Calculated properties

- alpha-Al2O3, pair made of a F dopant on an O site and a Ge dopant on an Al site: HSE transition level above valence band (+2/0) 4.60 eV, transition level below conduction band (+2/0) 3.50 eV
- RhSiY in P21/c: r²SCAN mean interband ε2 from 800 to 2500 nm 27